Computed values

Crystal, Space group, Method, Result
Sr5Fe2CrO10, Fmm2, PBE+U, unit cell volume (72 atoms) 1080 Å³
HfZrTiN₃, C2, GGA-PBEsol, volume of the unit cell 130.8 Å³; number of atoms in the cell 12
osbornite (TiN), -, LAK, volume of the conventional unit cell 78.32 Å³; number of atoms in the cell 8
Hf₂CSi, P6₃/mmc, HSE, cell volume V 123.6 Å³; number of formula units Z 2
CaZrSb, P4/nmm, r²SCAN, unit cell volume 160.6 Å³; number of formula units Z 2
LaCeNi₂Bi₂, P4̄m2, PET-OMat-S (machine-learned potential), volume of the conventional unit cell 148.5 Å³; number of formula units Z 1; volume per atom 24.75 Å³
B1 InN, -, GGA-PBEsol, unit-cell volume 100.6 Å³; number of atoms in the cell 8
Ca₄PTaS₈, C2/m, SevenNet-l3i5 (machine-learned potential), unit cell volume 630.7 Å³; number of atoms in the cell 28